Simulation summary

| crystal | space group | theory | C_abs/V of a small sphere in water (400–700 nm) [μm²/μm³] | C_abs/V of a small sphere in water (700–1350 nm) [μm²/μm³] |
|---|---|---|---|---|
| LaRu₂ | P6₃/mmc, #194 | r²SCAN | 10 | 3.1 |
| Y2Pd2Si | C2/c | r²SCAN | 21 | 5.0 |
| ZrCoPdAl | F-43m, #216 | r²SCAN | 13 | 6.0 |
| Nb3WRe | Cmcm | r²SCAN | 10 | 3.8 |
| TaNb4Mo5 | P4/mmm | r²SCAN | 12 | 3.8 |
| RhPtAl₂ | P4/mmm, #123 | r²SCAN | 24 | 5.8 |
| Nb₃CoB₇ | Cmcm, #63 | r²SCAN | 15 | 3.8 |
| Y₆C₂NS₃ | C2/m, #12 | r²SCAN | 12 | 13 |
| SrNb₃Se₆ | P6₃/mcm, #193 | r2SCAN+rVV10 | 8.4 | 0.35 |
| Hf₂PdCu₃ | P4mm, #99 | r²SCAN | 12 | 5.7 |
| VNiGa₂ | P4/mmm, #123 | r²SCAN | 12 | 4.7 |
| InW3O9 | P6mm | r2SCAN+U | 3.9 | 20 |